First-principles data

When LaAu4Al8Ge (space group I4/mmm) is calculated with DFT (r2SCAN), the unit cell volume (56 atoms) is 1058 Å³ and the volume per atom is 18.89 Å³. When CuCoAl2 (space group P4/mmm) is calculated with DFT (PBE), the cell volume is 50.00 Å³ and the number of atoms in the cell is 4. When Na2MgRhF8 (space group Cmmm) is calculated with DFT (r2SCAN), the unit cell volume is 313.4 Å³ and the number of atoms in the cell is 24. When Pt2HfSn (space group P6_3/mmc) is calculated with DFT (PBE), the unit cell volume is 151.8 Å³, the number of formula units Z is 2 and the volume per atom is 18.98 Å³. We ran DFT (r2SCAN) on V8W (space group I4/mmm) and found that its cell volume V (Z = 2) is 243.9 Å³. When CaHf23N12 (space group Pmm2) is calculated with DFT (PBEsol), the volume of the unit cell (Z = 1) is 547.9 Å³. We ran DFT (r2SCAN) on Zr4Ir4SiGe3 (space group Pm) and found that its cell volume is 199.2 Å³ and its number of atoms in the cell is 12. When CaY2HfO6 (space group R3) is calculated with DFT (r2SCAN), the unit cell volume (hexagonal axes) is 415.5 Å³ and the number of formula units Z is 3. When alpha-NaVO3 is calculated with SCAN, the volume of the unit cell (40 atoms) is 543.6 Å³. We ran DFT (PBEsol) on NbW4Mo (space group P-1) and found that its volume of the unit cell (Z = 1) is 95.26 Å³. When CrO (space group P4_2/mmc) is calculated with MS-B86bl (remark: not the ground state), the conventional cell volume (Z = 2) is 47.44 Å³. When Rh6PdPt5 (space group Immm) is calculated with DFT (r2SCAN), the cell volume V is 347.3 Å³ and the number of atoms in the cell is 24. We ran DFT (r2SCAN) on Ti4ZnN2 (space group Cmcm) and found that its unit cell volume is 343.3 Å³, its number of formula units Z is 4 and its volume per atom is 12.26 Å³. When TaNbTe8 (space group P422) is calculated with DFT (r2SCAN), the unit cell volume (10 atoms) is 303.5 Å³. We ran DFT (r2SCAN) on Mg8In5Sn (space group I-4) and found that its unit cell volume is 672.6 Å³ and its number of atoms in the cell is 28. When Mg2Al2S3Te2 (space group P-3m1) is calculated with rev-vdW-DF2, the unit-cell volume is 216.5 Å³ and the number of formula units Z is 1.